We ran DFT (r2SCAN) on the (111̄) face of K₄Ti₃S₁₄ (C2/c, No. 15) (K-terminated, with S beneath, from the bulk band edges) and found that its VBM depth below vacuum is 3.93 eV.
When the (10-1) surface of Ba3B6O11F2 (P21) (ending in O over Ba, O and B, from the bulk band edges) is calculated with DFT (r2SCAN), the VBM depth below vacuum is 5.65 eV.
When the (100) face of InAlP₂ (P4̄m2, No. 115) (InP-terminated, with AlP beneath, from the bulk band edges) is calculated with DFT (r2SCAN), the VBM depth below vacuum is 5.50 eV.
When the (100) face of famatinite-type InGa₃N₄ (6.9 Å thick film) is calculated with hybrid DFT (HSE06), the VBM depth below vacuum is 5.41 eV.